First-principles data

Task: estimate the LDA result for HfNi6Sb (space group P4/mmm).
Answer: cell volume (8 atoms) 96.68 Å³ and volume per atom 12.08 Å³

Task: estimate the r2SCAN result for Ru2VGa (space group P4/mmm).
Answer: unit cell volume 53.52 Å³ and number of atoms in the cell 4